Computed values

Calculations on NiNa2RbO2 [I4/mmm, No. 139] with r2SCAN yield a principal component of the electric field gradient at the oxygen site of -4.03 ×10²¹ V/m², a (Vxx − Vyy)/Vzz at the O site of 0.04, an O quadrupolar coupling constant CQ (absolute value) of 2.49 MHz and a highest ν_NQR(O) of 0.748 MHz.

Calculations on Pd3Mg2La3 [P6_3/mcm, No. 193] with r2SCAN yield a principal component of the electric field gradient at the lanthanum site of -6.16 ×10²¹ V/m², a (Vxx − Vyy)/Vzz at the La site of 0.50, a La quadrupolar coupling constant CQ (absolute value) of 30.7 MHz, a highest ν_NQR(La) of 6.41 MHz, a principal component of the electric field gradient at the magnesium site of 0.04 ×10²¹ V/m² and a principal component of the electric field gradient at the palladium site of 12.3 ×10²¹ V/m².

With r²SCAN+rVV10, we obtain for AsSeS [C2/m, No. 12] a principal component of the electric field gradient at the arsenic site of -13.7 ×10²¹ V/m², a (Vxx − Vyy)/Vzz at the As site of 0.15, an As quadrupolar coupling constant CQ (absolute value) of 103 MHz, a highest ν_NQR(As) of 51.6 MHz, a principal component of the electric field gradient at the selenium site of 28.0 ×10²¹ V/m² and a (Vxx − Vyy)/Vzz at the Se site of 0.14.

Calculations on Bi2Te3-type indium(III) telluride with r²SCAN+rVV10 yield a principal component of the electric field gradient at the indium site of 4.61 ×10²¹ V/m², a (Vxx − Vyy)/Vzz at the In site of 0.00, an In quadrupolar coupling constant CQ (absolute value) of 86.1 MHz and a highest ν_NQR(In) of 14.4 MHz.

With r2SCAN, we obtain for Mg2Sc7 [P-31m, No. 162] a principal component of the electric field gradient at the magnesium site of -0.90 ×10²¹ V/m², a (Vxx − Vyy)/Vzz at the Mg site of 0.00, a Mg quadrupolar coupling constant CQ (absolute value) of 4.31 MHz and a highest ν_NQR(Mg) of 1.29 MHz.

Calculations on MgCu2O4 [I4_1/amd, No. 141] with r2SCAN yield a principal component of the electric field gradient at the copper site of -17.4 ×10²¹ V/m², a (Vxx − Vyy)/Vzz at the Cu site of 0.14, a Cu quadrupolar coupling constant CQ (absolute value) of 92.7 MHz, a highest ν_NQR(Cu) of 46.5 MHz, a principal component of the electric field gradient at the magnesium site of -1.16 ×10²¹ V/m² and a (Vxx − Vyy)/Vzz at the Mg site of 0.00.

Calculations on C5H8ClN3 [C2/m, No. 12] with r²SCAN+rVV10 yield a principal component of the electric field gradient at the chlorine site of 3.15 ×10²¹ V/m², a (Vxx − Vyy)/Vzz at the Cl site of 0.57, a Cl quadrupolar coupling constant CQ (absolute value) of 6.23 MHz and a highest ν_NQR(Cl) of 3.28 MHz.

With r2SCAN, we obtain for Cu10Ni2La [Fmmm, No. 69] a principal component of the electric field gradient at the lanthanum site of -1.46 ×10²¹ V/m², a (Vxx − Vyy)/Vzz at the La site of 0.45, a La quadrupolar coupling constant CQ (absolute value) of 7.26 MHz, a highest ν_NQR(La) of 1.52 MHz, a principal component of the electric field gradient at the nickel site of 3.31 ×10²¹ V/m² and a (Vxx − Vyy)/Vzz at the Ni site of 0.86.

Calculations on Pd5Ti6Ge [Cmmm, No. 65] with r2SCAN yield a principal component of the electric field gradient at the germanium site of -8.69 ×10²¹ V/m², a (Vxx − Vyy)/Vzz at the Ge site of 0.15, a Ge quadrupolar coupling constant CQ (absolute value) of 41.2 MHz and a highest ν_NQR(Ge) of 6.85 MHz.

Calculations on SrCu4Zn4 [I4/m] with r2SCAN yield a principal component of the electric field gradient at the strontium site of 5.49 ×10²¹ V/m², a (Vxx − Vyy)/Vzz at the Sr site of 0.00, a Sr quadrupolar coupling constant CQ (absolute value) of 40.5 MHz, a highest ν_NQR(Sr) of 6.74 MHz, a principal component of the electric field gradient at the copper site of 2.46 ×10²¹ V/m² and a (Vxx − Vyy)/Vzz at the Cu site of 0.33.

With r²SCAN+rVV10, we obtain for InNa5Br6 [C2/m, No. 12] a principal component of the electric field gradient at the indium site of 0.76 ×10²¹ V/m², a (Vxx − Vyy)/Vzz at the In site of 0.38, an In quadrupolar coupling constant CQ (absolute value) of 14.1 MHz and a highest ν_NQR(In) of 2.32 MHz.

Calculations on LuBa2O4 [I4/mmm, No. 139] with r2SCAN yield a principal component of the electric field gradient at the barium site of -6.63 ×10²¹ V/m², a (Vxx − Vyy)/Vzz at the Ba site of 0.00, a Ba quadrupolar coupling constant CQ (absolute value) of 37.8 MHz, a highest ν_NQR(Ba) of 18.9 MHz, a principal component of the electric field gradient at the lutetium site of 13.8 ×10²¹ V/m² and a (Vxx − Vyy)/Vzz at the Lu site of 0.00.

Calculations on Ga6Ni6La [Immm, No. 71] with r2SCAN yield a principal component of the electric field gradient at the lanthanum site of -8.63 ×10²¹ V/m², a (Vxx − Vyy)/Vzz at the La site of 0.56, a La quadrupolar coupling constant CQ (absolute value) of 43.0 MHz and a highest ν_NQR(La) of 8.91 MHz.

With r2SCAN, we obtain for Zn8Au6Ge [R-3, No. 148] a principal component of the electric field gradient at the germanium site of 9.61 ×10²¹ V/m², a (Vxx − Vyy)/Vzz at the Ge site of 0.00, a Ge quadrupolar coupling constant CQ (absolute value) of 45.5 MHz and a highest ν_NQR(Ge) of 7.59 MHz.

With r2SCAN, we obtain for NASICON Zr2Na4Si3O12 a principal component of the electric field gradient at the zirconium site of 3.98 ×10²¹ V/m², a (Vxx − Vyy)/Vzz at the Zr site of 0.00, a Zr quadrupolar coupling constant CQ (absolute value) of 16.9 MHz, a highest ν_NQR(Zr) of 5.08 MHz, a principal component of the electric field gradient at the silicon site of 0.88 ×10²¹ V/m² and a (Vxx − Vyy)/Vzz at the Si site of 0.53.

With r2SCAN, we obtain for CuMg2Ca2 [Cmc2_1, No. 36] a principal component of the electric field gradient at the copper site of -2.06 ×10²¹ V/m², a (Vxx − Vyy)/Vzz at the Cu site of 0.74, a Cu quadrupolar coupling constant CQ (absolute value) of 11.0 MHz and a highest ν_NQR(Cu) of 5.95 MHz.

Calculations on Ra2NBr [R-3m, No. 166] with r²SCAN+rVV10 yield a principal component of the electric field gradient at the radium site of -2.76 ×10²¹ V/m², a (Vxx − Vyy)/Vzz at the Ra site of 0.00, a principal component of the electric field gradient at the nitrogen site of 0.57 ×10²¹ V/m², a (Vxx − Vyy)/Vzz at the N site of 0.00, a N quadrupolar coupling constant CQ (absolute value) of 0.284 MHz and a highest ν_NQR(N) of 0.213 MHz.

Calculations on BaLaRh [R-3m] with r²SCAN+rVV10 yield a principal component of the electric field gradient at the barium site of -0.92 ×10²¹ V/m², a (Vxx − Vyy)/Vzz at the Ba site of 0.00, a Ba quadrupolar coupling constant CQ (absolute value) of 5.27 MHz, a highest ν_NQR(Ba) of 2.64 MHz, a principal component of the electric field gradient at the lanthanum site of 3.42 ×10²¹ V/m² and a (Vxx − Vyy)/Vzz at the La site of 0.00.

Calculations on ThRb2Cl4F2 [C2/m, No. 12] with r²SCAN+rVV10 yield a principal component of the electric field gradient at the rubidium site of -2.79 ×10²¹ V/m², a (Vxx − Vyy)/Vzz at the Rb site of 0.80, a Rb quadrupolar coupling constant CQ (absolute value) of 9.00 MHz, a highest ν_NQR(Rb) of 4.95 MHz, a principal component of the electric field gradient at the thorium site of -43.6 ×10²¹ V/m² and a (Vxx − Vyy)/Vzz at the Th site of 0.33.

Calculations on CuPd6Sr2Si [C2/m, No. 12] with r2SCAN yield a principal component of the electric field gradient at the strontium site of -0.55 ×10²¹ V/m², a (Vxx − Vyy)/Vzz at the Sr site of 0.27, a Sr quadrupolar coupling constant CQ (absolute value) of 4.07 MHz, a highest ν_NQR(Sr) of 0.674 MHz, a principal component of the electric field gradient at the copper site of -4.10 ×10²¹ V/m² and a (Vxx − Vyy)/Vzz at the Cu site of 0.29.

With r2SCAN, we obtain for Y2Au4Zn3In [P-4m2] a principal component of the electric field gradient at the yttrium site of 4.66 ×10²¹ V/m², a (Vxx − Vyy)/Vzz at the Y site of 0.11, a principal component of the electric field gradient at the indium site of -7.65 ×10²¹ V/m², a (Vxx − Vyy)/Vzz at the In site of 0.00, an In quadrupolar coupling constant CQ (absolute value) of 143 MHz and a highest ν_NQR(In) of 23.8 MHz.

Calculations on δ-germanium disulfide with r²SCAN+rVV10 yield a principal component of the electric field gradient at the germanium site of 1.12 ×10²¹ V/m², a (Vxx − Vyy)/Vzz at the Ge site of 0.69, a Ge quadrupolar coupling constant CQ (absolute value) of 5.33 MHz and a highest ν_NQR(Ge) of 0.853 MHz.

Calculations on Ga4Mg4Ba5 [I4/m, No. 87] with r2SCAN yield a principal component of the electric field gradient at the magnesium site of 1.05 ×10²¹ V/m², a (Vxx − Vyy)/Vzz at the Mg site of 0.21, a Mg quadrupolar coupling constant CQ (absolute value) of 5.03 MHz, a highest ν_NQR(Mg) of 1.50 MHz, a principal component of the electric field gradient at the gallium site of 3.37 ×10²¹ V/m² and a (Vxx − Vyy)/Vzz at the Ga site of 0.25.

Calculations on TaNiO4 [I4_1md, No. 109] with r²SCAN+U yield a principal component of the electric field gradient at the nickel site of -3.28 ×10²¹ V/m², a (Vxx − Vyy)/Vzz at the Ni site of 0.34, a Ni quadrupolar coupling constant CQ (absolute value) of 12.9 MHz, a highest ν_NQR(Ni) of 6.56 MHz, a principal component of the electric field gradient at the tantalum site of -22.3 ×10²¹ V/m² and a (Vxx − Vyy)/Vzz at the Ta site of 0.26.